DFT results

Task: estimate the a search for surface states (r2SCAN) result for trigonal CaMg$_{2}$AsP (P3m1).
Answer: calculated E$_{g}$(surface, semilocal) 1.72 eV